Simulation summary

compound & space group & case & theory & remark & result & measured \\
\hline
trigonal La$_{6}$Co$_{2}$Pd & P-31m & - & r2SCAN+rVV10 & - & energy above hull 132 meV/atom; cohesive energy 4.51 eV/atom; states at Fermi level 1.03 per eV per atom; unenhanced Sommerfeld coefficient 21.87 mJ/(mol K²); density 6.12 g/cm³ & - \\
tetragonal NbAgAu$_{2}$ & P4/mmm & - & r²SCAN & - & energy above hull 19 meV/atom; cohesive energy 4.15 eV/atom; states at Fermi level 0.59 per eV per atom; unenhanced Sommerfeld coefficient 5.56 mJ/(mol K²); density 14.21 g/cm³; formation energy with spin-orbit coupling -0.133 eV/atom & - \\
IrAl7 & Cmmm & - & PET-OMAD-S (machine-learned potential) & - & lowest optical phonon at the zone centre (negative if imaginary) 83.06 cm⁻¹; mean linear thermal expansion coefficient at 300 K 20.04 10⁻⁶/K; mean Grüneisen parameter at 300 K 2.691; heat capacity at constant pressure at 300 K 188.88 J/(mol K); entropy at 298.15 K 224.40 J/(mol K) & - \\
orthorhombic CoAu$_{2}$CuSn$_{2}$ & Immm & uniaxial strain ∥ [100]: +1.5% & PBEsol+DMFT & not the ground state & electronic heat capacity coefficient γ 18.450 mJ/(mol K²) & - \\
D024 ZrPt$_{3}$ & P6$_{3}$/mmc & - & r²SCAN & - & energy above hull 0.0 meV/atom; cohesive energy 6.80 eV/atom; states at Fermi level 0.11 per eV per atom; unenhanced Sommerfeld coefficient 1.04 mJ/(mol K²); density 17.25 g/cm³; formation energy with spin-orbit coupling -1.084 eV/atom & formation enthalpy = -1.43 eV/atom (298 K) \\
orthorhombic YPt$_{5}$Sn$_{2}$ & Immm & - & r²SCAN & - & energy above hull 73 meV/atom; cohesive energy 5.64 eV/atom; states at Fermi level 0.30 per eV per atom; unenhanced Sommerfeld coefficient 5.60 mJ/(mol K²); density 14.16 g/cm³; formation energy with spin-orbit coupling -0.715 eV/atom & - \\
β-erbium dihydride (ErH2) & - & - & r²SCAN & - & energy above hull 0.0 meV/atom; states at Fermi level 0.20 per eV per atom; unenhanced Sommerfeld coefficient 1.38 mJ/(mol K²); density 8.47 g/cm³ & density = 8.36 g/cm³ (fluorite) \\
tetragonal Pt$_{2}$NiZn & I4/mmm & - & PBEsol+DMFT & - & electronic heat capacity coefficient γ 24.216 mJ/(mol K²) & - \\
rhombohedral MgIn$_{2}$Te$_{4}$ & R-3m & - & r2SCAN+rVV10 & - & vibrational entropy (50 K) 63.7 J/(mol K); vibrational entropy (100 K) 140.7 J/(mol K); vibrational entropy (200 K) 245.0 J/(mol K); vibrational entropy (298 K) 311.5 J/(mol K); vibrational entropy (600 K) 431.2 J/(mol K); vibrational entropy (1000 K) 520.1 J/(mol K) & - \\
AgPdIn2Bi2 & F222 & - & PBEsol+DMFT & - & electronic heat capacity coefficient γ 5.766 mJ/(mol K²) & - \\
tetragonal ZrTa$_{2}$Ru & P4mm & - & PBEsol+DMFT & - & electronic heat capacity coefficient γ 7.100 mJ/(mol K²) & - \\
tetragonal ZrNi$_{2}$Ge$_{2}$ & P4/nmm & - & r²SCAN & - & energy above hull 59 meV/atom; cohesive energy 5.12 eV/atom; states at Fermi level 0.40 per eV per atom; unenhanced Sommerfeld coefficient 4.65 mJ/(mol K²); density 8.06 g/cm³ & - \\
tetragonal CeCr$_{2}$Si$_{2}$C & P4/mmm & - & r²SCAN & - & energy above hull 0.0 meV/atom; cohesive energy 5.09 eV/atom; states at Fermi level 0.75 per eV per atom; unenhanced Sommerfeld coefficient 10.62 mJ/(mol K²); density 6.06 g/cm³ & - \\
hexagonal Os$_{2}$B$_{3}$ & P6$_{3}$/mmc & - & PET-OMAD-S (machine-learned potential) & - & lowest optical phonon at the zone centre (negative if imaginary) 88.76 cm⁻¹; mean linear thermal expansion coefficient at 300 K 4.068 10⁻⁶/K; thermal expansion coefficient across the c axis at 300 K 3.072 10⁻⁶/K; thermal expansion coefficient along the c axis at 300 K 6.059 10⁻⁶/K; mean Grüneisen parameter at 300 K 1.325; heat capacity at constant pressure at 300 K 84.65 J/(mol K) & - \\
cubic Li$_{2}$AuTl & F-43m & - & r²SCAN & - & energy above hull 6 meV/atom; cohesive energy 2.55 eV/atom; states at Fermi level 0.30 per eV per atom; unenhanced Sommerfeld coefficient 2.80 mJ/(mol K²); density 9.66 g/cm³; formation energy with spin-orbit coupling -0.404 eV/atom & - \\
cubic Ni$_{6}$Zn$_{2}$C & Fm-3m & - & PBEsol+DMFT & - & electronic heat capacity coefficient γ 3.393 mJ/(mol K²) & - \\
tetragonal TiV$_{2}$CN$_{2}$ & I4/mmm & - & PBEsol+DMFT & - & electronic heat capacity coefficient γ 11.784 mJ/(mol K²) & - \\
monoclinic Ag$_{2}$Br$_{2}$Cl & C2/m & - & r2SCAN+rVV10 & - & energy above hull 8 meV/atom; cohesive energy 2.58 eV/atom; states at Fermi level 0.35 per eV per atom; unenhanced Sommerfeld coefficient 4.15 mJ/(mol K²); density 5.46 g/cm³ & - \\
tetragonal FeCoZn & I4mm & - & r²SCAN & - & energy above hull 118 meV/atom; cohesive energy 3.66 eV/atom; states at Fermi level 0.72 per eV per atom; unenhanced Sommerfeld coefficient 5.07 mJ/(mol K²); density 8.25 g/cm³ & - \\
normal spinel Mg$_{2}$TiO$_{4}$ & - & - & r²SCAN & - & isochoric heat capacity (50 K) 5.6 J/(mol K); isochoric heat capacity (100 K) 34.3 J/(mol K); isochoric heat capacity (200 K) 93.1 J/(mol K); isochoric heat capacity (298 K) 126.0 J/(mol K); isochoric heat capacity (600 K) 159.6 J/(mol K); isochoric heat capacity (1000 K) 168.7 J/(mol K) & heat capacity = 30.75 cal/(mol K) (298 K) \\
trigonal Hf$_{2}$CuZn$_{6}$ & P-3m1 & - & r²SCAN & - & energy above hull 61 meV/atom; cohesive energy 3.00 eV/atom; states at Fermi level 0.58 per eV per atom; unenhanced Sommerfeld coefficient 12.33 mJ/(mol K²); density 9.76 g/cm³; formation energy with spin-orbit coupling -0.174 eV/atom & - \\
Pd$_{5}$Al$_{3}$ with Cu substituted for 8 of the 20 Pd atoms & - & - & r²SCAN & it fails the test of stability & volume change on forming from the elements -5.63 %; heat of formation -0.6417 eV/atom; energy above competing phases 0.0586 eV/atom & - \\
orthorhombic Ba$_{4}$InIrO$_{8}$ & Cmmm & - & r²SCAN & - & isochoric heat capacity (50 K) 80 J/(mol K); isochoric heat capacity (100 K) 169 J/(mol K); isochoric heat capacity (200 K) 259 J/(mol K); isochoric heat capacity (298 K) 298 J/(mol K); isochoric heat capacity (600 K) 335 J/(mol K); isochoric heat capacity (1000 K) 343 J/(mol K) & - \\
orthorhombic Mg$_{2}$Zn$_{3}$ & Cmce & - & r²SCAN & - & energy above hull 49 meV/atom; cohesive energy 1.67 eV/atom; states at Fermi level 0.21 per eV per atom; unenhanced Sommerfeld coefficient 2.50 mJ/(mol K²); density 4.64 g/cm³ & - \\